- Sr2CuInO3S in P4/nmm: MACE-MPA-0 (machine-learned potential) volume of the unit cell 269.4 Å³, number of formula units Z 2
- Ba4ZnIn in P4/mmm: optB88-vdW volume of the unit cell (6 atoms) 262.5 Å³
- Cd5HgS5Te in P3m1: DFT (PBEsol) conventional cell volume 316.3 Å³, number of atoms in the cell 12, volume per atom 26.36 Å³
- Zn8Se4Te3S in R3m: Stillinger-Weber (force field) unit cell volume (hexagonal axes) 1183 Å³, number of atoms in the cell 48, volume per atom 24.64 Å³
- gudmundite (FeSbS): r2SCAN+rVV10 unit-cell volume (Z = 4) 195.2 Å³
- UZnGa in P63/mmc: SevenNet-0 (machine-learned potential) unit cell volume 110.2 Å³, number of atoms in the cell 6, volume per atom 18.37 Å³
- Np2CmO6 in C2: r2SCAN+U cell volume V 484.6 Å³, number of atoms in the cell 36
- Ba3LaO4 in C2/m: r2SCAN+rVV10 volume of the unit cell 314.9 Å³, number of atoms in the cell 16
- BaZrB2S6 in R-3: r2SCAN+rVV10 volume of the unit cell (hexagonal axes, 30 atoms) 715.8 Å³, volume per atom 23.86 Å³
- magnesium metagermanate ilmenite: PBE0 conventional cell volume (hexagonal axes) 290.1 Å³, number of formula units Z 6, volume per atom 9.670 Å³
- ZnMn4O5 in R3m: r2SCAN+U unit cell volume (hexagonal axes) 388.2 Å³, number of atoms in the cell 30, volume per atom 12.94 Å³
- Ba4Co2NbMoO12 in Cmmm: r2SCAN+U conventional cell volume (40 atoms) 532.4 Å³
- Si7C4Ge3 in R3m: DFT (LDA) cell volume (hexagonal axes) 570.5 Å³, number of formula units Z 3
- ordered CdS0.8Se0.2 in R3m: PBEsol+D3 unit cell volume (hexagonal axes) 746.9 Å³, number of atoms in the cell 30, volume per atom 24.90 Å³
- Sc3MnPb2 in P-3m1: DFT (r2SCAN) cell volume V 134.3 Å³, number of formula units Z 1
- Mg2AuN in R3m: DFT (r2SCAN) conventional cell volume (hexagonal axes, Z = 3) 171.5 Å³
- CdCr2(P2O7)2 in P-1: r2SCAN+U volume of the conventional unit cell (21 atoms) 243.0 Å³
- Na5LiO6 in Cm: DFT (PBEsol) volume of the conventional unit cell (24 atoms) 304.8 Å³
- FrRuCl2F4 in P-1: MS-PBEl (remark: not the ground state) cell volume V 212.6 Å³, number of atoms in the cell 8
- Mo5Sb4 in I4/m: MACE-MPA-0 (machine-learned potential) cell volume V (Z = 2) 347.6 Å³
- MgGeWO6 in P-31c: DFT (r2SCAN) cell volume (18 atoms) 193.3 Å³, volume per atom 10.74 Å³
- Pt5Pd in P4/mmm: EAM (force field) cell volume V 89.78 Å³, number of formula units Z 1
- CdFe2O4 in I41/amd: DFT (PBEsol) cell volume (28 atoms) 324.2 Å³
- KLaTi2O6 in Amm2: DFT (PBE) unit cell volume 246.7 Å³, number of formula units Z 2
- Ti2V2C3 in Cmmm: DFT (r2SCAN) unit cell volume 149.8 Å³, number of atoms in the cell 14
- In4Al2NSbAs4 in Pm: PET-OMat-S (machine-learned potential) cell volume 310.4 Å³, number of formula units Z 1, volume per atom 25.87 Å³
- Y2Zr5N8 in R-3m: DFT (r2SCAN) unit cell volume (hexagonal axes) 581.4 Å³, number of atoms in the cell 45
- Na3Nd2ErS6 in C2/m: DFT (r2SCAN) unit cell volume 568.8 Å³, number of atoms in the cell 24, volume per atom 23.70 Å³
- hexagonal yttrium orthoaluminate: DFT (LDA) unit cell volume 113.7 Å³, number of formula units Z 2, volume per atom 11.37 Å³
- Ag3In2GaTe6 in C2: DFT (LDA) conventional cell volume (Z = 2) 743.8 Å³, volume per atom 30.99 Å³
- Pd (palladium) in Fm-3m: vdW-DF unit cell volume 65.02 Å³, number of atoms in the cell 4, volume per atom 16.25 Å³
- CuCd2AlS4 in Cm: hybrid DFT (HSE06) cell volume 367.4 Å³, number of atoms in the cell 16